DFT results

Compound, Symmetry, Method, Plasma frequency [eV], Rms Fermi velocity [×10⁵ m/s], Resistivity times mean free path [×10⁻¹⁶ Ω m²], Lowest plasma frequency [eV], Highest plasma frequency [eV], Resistivity times mean free path along best axis [×10⁻¹⁶ Ω m²]
Ca3ScSe4, P4/mmm, r2SCAN, 2.54, 4.67, 37.0, 1.45, 2.93, 28.6